{"formula": "trigonal Cs2NbVBr6", "sg": "P-3m1", "xc": "r2SCAN+rVV10", "magnetic moment per formula unit [μB]": 0.00}
{"formula": "fct FePt", "xc": "optB88-vdW", "magnetic moment per formula unit [μB]": 3.23}
{"formula": "trigonal Ca3TiMn2O9", "sg": "P-3m1", "xc": "PBE+U", "magnetic moment per formula unit [μB]": 0.00}
{"formula": "orthorhombic Pt5Ga3", "sg": "Cmmm", "xc": "r2SCAN", "magnetic moment per formula unit [μB]": 0.00}
{"formula": "orthorhombic CaAsN", "sg": "Pnma", "xc": "r2SCAN", "magnetic moment per formula unit [μB]": 0.00}
{"formula": "orthorhombic VFe2Pt6", "sg": "Fmmm", "xc": "r2SCAN", "remark": "doubtful", "magnetic moment per formula unit [μB]": 6.00}
{"formula": "orthorhombic LiSr2TaN3F", "sg": "Pbca", "xc": "r2SCAN", "magnetic moment per formula unit [μB]": 0.00}
{"formula": "tetragonal TiRu3Si2", "sg": "P4/mmm", "xc": "r2SCAN", "magnetic moment per formula unit [μB]": 0.00}
{"formula": "MoTe", "sg": "P213", "xc": "r2SCANh", "magnetic moment per formula unit [μB]": 0.00}
{"formula": "SnAsBr", "sg": "I41/a", "xc": "r2SCAN+rVV10", "magnetic moment per formula unit [μB]": 0.00}
{"formula": "SrEu2Ti2O7", "sg": "I4/mmm", "xc": "r2SCAN", "magnetic moment per formula unit [μB]": 0.00}
{"formula": "hexagonal Gd4Pt5", "sg": "P-62m", "xc": "PBE", "magnetic moment per formula unit [μB]": 0.00}
{"formula": "tetragonal Cr2Pt3", "sg": "I4/mmm", "xc": "r2SCAN", "remark": "doubtful: it relaxed to a cell whose proportions differ from the given one's by over 8%; another spin order may be lower", "magnetic moment per formula unit [μB]": 6.85}
{"formula": "Ti5Re3OsPd", "sg": "P4/mmm", "xc": "r2SCAN", "magnetic moment per formula unit [μB]": 0.00}
{"formula": "monoclinic Ti2Nb7Se", "sg": "C2/m", "xc": "r2SCAN", "magnetic moment per formula unit [μB]": 0.81}
{"formula": "cubic ScTiN", "sg": "F-43m", "xc": "r2SCAN", "magnetic moment per formula unit [μB]": 0.00}
{"formula": "hexagonal V3MoP4", "sg": "P-6m2", "xc": "r2SCAN", "magnetic moment per formula unit [μB]": 0.00}
{"formula": "monoclinic PdZr2N3", "sg": "P2_1/m", "xc": "r2SCAN", "magnetic moment per formula unit [μB]": 0.00}
{"formula": "hexagonal Mn5Ge3", "sg": "P6_3/mcm", "xc": "r2SCAN", "magnetic moment per formula unit [μB]": 15.4}
{"formula": "cubic Li2SrPb", "sg": "Fm-3m", "xc": "r2SCAN", "magnetic moment per formula unit [μB]": 0.00}
{"formula": "monoclinic KLiVCl6", "sg": "C2", "xc": "r2SCAN+U+rVV10", "magnetic moment per formula unit [μB]": 1.00}
{"formula": "monoclinic La2WO6", "sg": "P2_1/c", "xc": "r2SCAN+U", "magnetic moment per formula unit [μB]": 0.00}
{"formula": "Fe8GaGe2", "sg": "Immm", "xc": "r2SCAN", "magnetic moment per formula unit [μB]": 20.04}
{"formula": "trigonal LiEu2N", "sg": "P-3m1", "xc": "r2SCAN", "magnetic moment per formula unit [μB]": 0.00}